DFT results

BaGeMoO6 (space group P312) by rVV10 => unit-cell volume (9 atoms) 135.1 Å³, volume per atom 15.02 Å³
KFeTi2O6 (space group Imm2) by r2SCAN => volume of the conventional unit cell (40 atoms) 527.6 Å³
CsNaMnF6 (space group F-43m) by MACE-MPA-0 (machine-learned potential) => unit cell volume 665.7 Å³, number of formula units Z 4
CrIr2 (space group Fmmm) by LDA => conventional cell volume 156.0 Å³, number of atoms in the cell 12, volume per atom 13.00 Å³
MnCoIr2 (space group P4/mmm) by r2SCAN => volume of the unit cell (Z = 3) 158.8 Å³
Th3P4-type La3Te4 by r2SCAN => cell volume (Z = 4) 917.3 Å³
PtPd2NiSi2Ge2 (space group Pm) by PET-OMat-S (machine-learned potential) => volume of the conventional unit cell 121.6 Å³, number of formula units Z 1, volume per atom 15.20 Å³
YbHgSn (space group P63mc) by HSE03 => conventional cell volume (Z = 2) 159.4 Å³
NiPtGe (space group F-43m) by LDA => volume of the conventional unit cell (12 atoms) 173.4 Å³
1T-TiTe2 (space group P-3m1) by PBEsol => volume of the conventional unit cell 76.20 Å³, number of formula units Z 1
wakefieldite (yttrium orthovanadate) by MACE-MPA-0+D3(BJ) (machine-learned potential) => unit cell volume 329.1 Å³, number of atoms in the cell 24
BaMnN3 (space group Cmcm) by SevenNet-l3i5 (machine-learned potential) => volume of the unit cell (Z = 4) 313.1 Å³
beryllium sulfide (space group P42/mnm) by PBEsol => volume of the unit cell 118.7 Å³, number of formula units Z 4
Co4RhNi (space group P-6m2) by PBEsol => unit cell volume (6 atoms) 66.50 Å³
GeSiO4 (space group Cmmm) by SevenNet-l3i5 (machine-learned potential) => unit cell volume 105.4 Å³, number of formula units Z 2
KBa2BiO5 (space group Immm) by r2SCAN => unit cell volume 338.8 Å³, number of atoms in the cell 18, volume per atom 18.82 Å³
Fe6Pt5Ni (space group Immm) by PBEsol => cell volume V 312.2 Å³, number of atoms in the cell 24, volume per atom 13.01 Å³
NiZnTe (space group P4/nmm) by HISS => volume of the conventional unit cell (6 atoms) 102.6 Å³, volume per atom 17.10 Å³
Mn5Co3 (space group I4/mmm) by MACE-MPA-0 (machine-learned potential) => volume of the unit cell (16 atoms) 173.4 Å³
YPt2Si2 (space group C2/m) by PBEsol => volume of the unit cell 170.4 Å³, number of atoms in the cell 10
Ce8C3O4N (space group R-3m) by r2SCAN => unit cell volume (hexagonal axes) 805.4 Å³, number of formula units Z 3
ordered ZnSnSi0.5Ge0.5O5 (space group C2) by SevenNet-0 (machine-learned potential) => volume of the conventional unit cell (32 atoms) 422.8 Å³
In2CO (space group P-6m2) by LDA => unit cell volume 59.27 Å³, number of formula units Z 1
CsMgFeS3 (space group C2/m) by r2SCAN+rVV10 => conventional cell volume 650.9 Å³, number of formula units Z 4